DFT results

formula & space group & system & functional & result \\
\hline
PaOI2 & R3m & at 600 K & r2SCAN+rVV10 & lattice thermal conductivity 3.0 W/(m K); isotopically pure lattice thermal conductivity 3.0 W/(m K); lattice thermal conductivity in 100 nm grains 2.4 W/(m K); lattice thermal diffusivity 2.0 mm²/s; isochoric heat capacity 1.50 MJ/(m³ K); heat capacity weighted anharmonic linewidth percent of frequency 2.0 \\
GeSeS & Pmm2 & at 600 K & r2SCAN+rVV10 & lattice thermal conductivity (a) 13 W/(m K); lattice thermal conductivity (b) 9.8 W/(m K); lattice thermal conductivity (c) 0.51 W/(m K) \\
Ca6MnO8 & #225 & - & r2SCAN+U & field gradient Vzz (Ca) 3.94 ×10²¹ V/m²; field gradient's asymmetry (Ca) 0.55; quadrupole coupling size (Ca) 3.89 MHz; highest NQR line (Ca) 0.807 MHz; field gradient Vzz (Mn) 0.00 ×10²¹ V/m² \\
HgGa2O4 & #227 & - & HSE06 hybrid DFT & calculated band gap 2.18 eV \\